Li₂SnN₂ (space group P-3m1) was studied in r2SCAN+rVV10, where its cell volume equals 49.55 Å³ and its number of atoms in the cell equals 5.
SnSi₂ (space group C2/m) was studied in MACE-MPA-0 (machine-learned potential), where its unit cell volume equals 298.5 Å³ and its number of atoms in the cell equals 12.
C₁₂H₁₄Cl₂N₂Sn (space group P2₁/c) was studied in r2SCAN+rVV10, where its volume of the unit cell equals 668.4 Å³, its number of formula units Z equals 2 and its volume per atom equals 10.78 Å³.
Sr₄SnTe₅ (space group R-3m) was studied in r2SCAN+rVV10, where its unit cell volume (hexagonal axes) equals 1084 Å³ and its number of formula units Z equals 3.
Within HSE06, CdS (space group P4₂/mnm) is found to have a conventional cell volume of 214.3 Å³ and a number of atoms in the cell of 8.
GeSiO₄ (space group I-4) was studied in MACE-MPA-0 (machine-learned potential), where its unit cell volume equals 195.3 Å³ and its number of formula units Z equals 2.
Cu2GeSe2S (space group Imm2) was studied in r2SCAN+rVV10, where its unit-cell volume equals 242.0 Å³ and its number of formula units Z equals 2.
ScU₃Sb₂Te₃ (space group P6₃/mcm) was studied in r2SCAN+rVV10, where its cell volume V (Z = 2) equals 489.6 Å³.
Ti₂N₂O (space group Cmc2₁) was studied in SevenNet-0 (machine-learned potential), where its unit cell volume (Z = 4) equals 329.8 Å³.
U4Tc7Ge6 (space group Im-3m) was studied in PBE, where its unit cell volume equals 578.3 Å³ and its number of atoms in the cell equals 34.
LaAuIn₅ (space group P4/mmm) was studied in r2SCAN+SOC, where its unit-cell volume equals 178.4 Å³ and its number of atoms in the cell equals 7.
wurtzite InN (space group P6₃mc) was studied in optB88-vdW, where its conventional cell volume (4 atoms) equals 65.71 Å³.
B1 NbC was studied in AM05, where its cell volume V equals 87.54 Å³ and its number of atoms in the cell equals 8.
Hg6PBi (space group P-6m2) was studied in LDA (remark: doubtful: it relaxed to a cell whose proportions differ from the given one's by over 8%), where its unit cell volume equals 167.1 Å³ and its number of atoms in the cell equals 8.
ZrNiSi₄ (space group R-3m) was studied in SCAN+rVV10, where its unit-cell volume (hexagonal axes, 18 atoms) equals 277.7 Å³ and its volume per atom equals 15.43 Å³.
Within r2SCAN+rVV10, MgSb₂O₆ (space group P-31m) is found to have a unit cell volume of 103.9 Å³ and a number of atoms in the cell of 9.
TiNi₄ (space group I4/m) was studied in PBEsol, where its unit cell volume (Z = 2) equals 111.7 Å³.
InGa₃S₄Te₂ (space group P1) was studied in SCAN+rVV10, where its unit cell volume equals 263.4 Å³ and its number of formula units Z equals 1.
BaZrN₂ (space group R-3m) was studied in r2SCAN, where its volume of the unit cell (hexagonal axes, 12 atoms) equals 191.0 Å³.
CoWN₂ (space group P6₃mc) was studied in PBEsol (remark: not the ground state), where its cell volume V equals 80.19 Å³, its number of formula units Z equals 2 and its volume per atom equals 10.02 Å³.
Y₂InGaO₆ (space group R3) was studied in MACE-MPA-0+D3(BJ) (machine-learned potential), where its unit cell volume (hexagonal axes) equals 390.7 Å³ and its number of formula units Z equals 3.
A15 Cr₃Ir was studied in B3LYP, where its volume of the unit cell equals 117.8 Å³, its number of formula units Z equals 2 and its volume per atom equals 14.72 Å³.
Within PBEsol, β-PtAl is found to have a volume of the conventional unit cell of 28.78 Å³ and a number of formula units Z of 1.
Rb₂CeO₃ (space group Cmc2₁) was studied in HSE06, where its conventional cell volume (24 atoms) equals 523.9 Å³.
Within r2SCAN, Hf3B2Te (space group P63/mmc) is found to have a volume of the conventional unit cell (12 atoms) of 204.8 Å³.
Within r2SCAN, Ti₄MoSi₃ (space group Cmmm) is found to have a unit cell volume (16 atoms) of 236.2 Å³.
Within SevenNet-l3i5 (machine-learned potential), Ba2RuTaO6 (space group P4/mmm) is found to have a unit-cell volume (Z = 1) of 138.0 Å³.
Within r2SCAN+SOC, Nb4Au (space group I4/m) is found to have a unit-cell volume of 178.7 Å³ and a number of atoms in the cell of 10.
Within r2SCAN, ZrNbAs (space group Pnma) is found to have a unit cell volume of 219.2 Å³ and a number of formula units Z of 4.
Within optB88-vdW, CsRhS2 (space group R3m) is found to have a unit cell volume (hexagonal axes) of 274.5 Å³ and a number of atoms in the cell of 12.
Within MACE-MPA-0 (machine-learned potential), NbVW (space group P3m1) is found to have a cell volume of 47.78 Å³, a number of formula units Z of 1 and a volume per atom of 15.93 Å³.
Within MACE-MPA-0 (machine-learned potential), La₂Ag₃Ni (space group Pmm2) is found to have a cell volume V of 144.2 Å³ and a number of formula units Z of 1.